First-principles data

- corundum Al₂O₃ [R-3c], Brᵢ diffusion, -1 charge state: r2SCAN meta-GGA E_m (3D) 1.61 eV
- 3C-SiC, Niᵢ diffusion, neutral: RPA+ on HSE06's orbitals (remark: this method missed its lab check) E_m (3D) 2.43 eV